r2SCAN gives the (001) surface of Er5Au2Bi (I4/mcm) (ending in half a plane of Bi over 2 Er) a vacuum work function of 3.69 eV.
r2SCAN gives the (10-1) face of Cr22Cd7S40 (C2, monoclinic) a vacuum work function of 5.40 eV.
r2SCAN predicts that the (101) surface of CuMg7O8 (P4/mmm) (ending in Mg2O2 over CuMgO2) has a vacuum work function of 3.58 eV.
r2SCAN gives the (001) surface of ZrMnFe (Imma) a vacuum work function of 3.64 eV.
r2SCAN gives the (201) face of InPd2Th2 (P4/mbm, tetragonal) (terminated by Pd over Th) a vacuum work function of 3.41 eV.
r2SCAN predicts that the (011) face of W2CuYbO8 (P2/c, monoclinic) (terminated by half a layer of O over CuO) has a vacuum work function of 6.74 eV.
PBEsol gives a (10-10)-cut slab of Au6Ca2Sb (thickness ≈ 11 Å, indices referred to the ordered cell, Ag substituted for the outermost Au) a vacuum work function of 3.53 eV.
r2SCAN gives the (0001) surface of covellite CuS (P63/mmc) (ending in Cu over S) a vacuum work function of 3.72 eV.
PBEsol gives the (11-20) surface of LaIrAs2 (R-3m) (10.2 Å film) a vacuum work function of 3.83 eV.
PBEsol+SOC gives the (100) surface of SrPt2CuGa (I-4m2) (8.3 Å film) a vacuum work function of 3.75 eV.
r2SCAN+rVV10 gives the (0001) face of Pt2Te3 (R-3m, rhombohedral) (terminated by Te over Pt, Te and Te) a vacuum work function of 4.67 eV.
r2SCAN gives the (110) face of PdMg8 (I4/mmm, tetragonal) (terminated by 2 Mg over Mg) a vacuum work function of 3.85 eV.